Calculated properties

## NaAg2OsBr8 (P2/m)
r2SCAN+rVV10 results
nearest-neighbour Os–Br distance: 2.48 Å
nearest-neighbour Ag–Br distance: 2.67 Å
nearest-neighbour Na–Br distance: 2.87 Å

## Cr2SrO4 (Pnma)
r2SCAN+U results
total magnetic moment per atom: 0.00 Bohr magnetons per atom

## C6H4Au2Cl6N2S2 (C2/c)
r2SCAN+rVV10 shifted to the HSE06 gap results
calculated energy difference ΔE (absorption onset minus band gap): 0.12 eV
photon energy at which the direct absorption coefficient reaches 10 μm⁻¹: 3.56 eV
α at 589 nm (direct transitions only): 0.00 per μm
ideal solar cell efficiency for a 0.5 μm thick absorber with direct absorption only: 9.3 %

## monolayer MoSSe (Se side down) on Ta(111)
r2SCAN+rVV10 results
remark: the sheet didn't stay whole
unrelaxed work of separation W_sep: 1.97 J m-2
interlayer spacing at the contact: 2.12 Å
WF of the contact: 3.91 eV
change in E_vac after adding the 2D layer: 1.26 eV

## TaCr2Hg2S6 (C2/m)
r2SCAN+rVV10 results
nearest-neighbour Cr–S distance: 2.38 Å
nearest-neighbour Ta–S distance: 2.43 Å
first-neighbor distance r(Hg–Hg): 3.11 Å

## Si2N2O (disilicon dinitride oxide) (Cmc2_1), B_Si–H_i center
r2SCAN results
metastable (-/0) charge transition level above the VBM: 5.09 eV

## cooperite (platinum monosulfide), [100] axis strained by -1.5%, remaining dimensions unchanged
PBEsol results
minimum optical phonon frequency ω_min at the Γ point (imaginary modes negative): 107.9 cm-1

## Pb2CaBr6 (C2/m)
r2SCAN50 results
calculated bandgap energy: 6.49 eV

## VZrO3 (R3c)
Boltzmann equation in r2SCAN+U results
κC/(κP + κC) at T = 300 K (r2SCAN+U phonon BTE): 2.00 %
average phonon linewidth-to-frequency ratio at 300 K from the Boltzmann transport equation with r2SCAN+U: 1.20 %

## MnCrNb2 (Fm-3m)
r2SCAN results
remark: metallic, and in good metals electrons carry most of the heat
B/G ratio: 2.70
longitudinal acoustic velocity: 6.00 km s⁻¹
S-wave velocity VS: 2.99 km s⁻¹
vm: 3.35 km s⁻¹
Debye temperature TD: 409 K
glass limit of κ_lat: 1.1 W/m-K

## wurtzite gallium(III) nitride, As_N–Zn_Ga center
HSE06 results
remark: As_N–Zn_Ga(+3) can rearrange into a lower defect; As_N–Zn_Ga can rearrange into a lower defect
binding energy of the complex (energy released on pairing) for (As_N–Zn_Ga)••• from As_N• + Zn_Ga× + 2 h⁺: 1.64 eV

## Zr6FeGe2 (P-62m)
r2SCAN results
elastic modulus c11: 200 GPa
elastic modulus c12: 78.9 GPa
elastic modulus c13: 90.3 GPa
elastic modulus c33: 118 GPa
elastic modulus c44: 73.7 GPa